Simulation summary

At the PBE+D3(BJ) level, the niobium tungsten sulfide NbW3S8 (Cm) shows a cell volume V of 419.7 Å³ and a number of formula units Z of 2. According to DFT-r2SCAN, In2 S2 Se1 (I4_1md) has a cell volume V of 625.2 Å³, a number of formula units Z of 4 and a volume per atom of 31.26 Å³. According to DFT-r2SCAN, the copper platinum oxide Cu6PtO8 (P2/m) has a cell volume V (15 atoms) of 183.3 Å³. According to PET-MAD-S 1.6 (machine-learned potential), Cd1 Se1 Sn1 Te1 (P4/mmm) has a cell volume V (4 atoms) of 110.6 Å³. According to DFT-HSE06, ZrTi2Pd3Zn6 intermetallic (Imm2) has a cell volume V (Z = 2) of 364.9 Å³ and a volume per atom of 15.21 Å³. At the DFT-PBEsol level, Fe5CoNi4 intermetallic (P2/m) shows a cell volume V of 107.4 Å³ and a number of atoms in the cell of 10. At the mBEEF level, CdBe3SeTe3 (Amm2) shows a cell volume V (16 atoms) of 383.6 Å³. At the optB88-vdW level, the tantalum nickel silicide TaNiSi (F-43m) shows a cell volume V of 182.3 Å³ and a number of formula units Z of 4. According to DFT (LDA), Ge1 Hg2 Se4 (Fmm2) has a cell volume V of 745.5 Å³ and a number of formula units Z of 4. According to PBE+D3(BJ), the vanadium sulfide VS2 (P6_3/mmc) has a cell volume V (6 atoms) of 98.35 Å³. At the DFT-PBEsol level, W3SiO8 (Immm) shows a cell volume V (24 atoms) of 243.8 Å³ and a volume per atom of 10.16 Å³. At the PET-OMAD-S+D3(BJ) (machine-learned potential) level, Al6 As3 P2 Sb1 (P31m) shows a cell volume V (Z = 1) of 267.1 Å³.